First-principles data

PET-MAD-S 1.6 (machine-learned potential) predicts that monoclinic LiAgLu2Te4 (P2/m) has a conventional cell volume (Z = 1) of 221.4 Å³ and a volume per atom of 27.68 Å³.
r2SCAN predicts that orthorhombic Ca3OsH6 (Cmc21) has a conventional cell volume (Z = 4) of 563.2 Å³ and a volume per atom of 14.08 Å³.